tetragonal VRh2Pt intermetallic (space group P4/mmm) was studied in r²SCAN, where its unscreened plasma energy of free electrons equals 5.09 eV, its least unscreened plasma energy over polarisations equals 4.99 eV, its lowest plasmon equals 22.40 eV, its plasmonic quality −ε1/ε2 at 633 nm equals 0.25, its sunlight absorbed by an opaque piece equals 29 % and its daylight through a 10 nm film equals 8 %.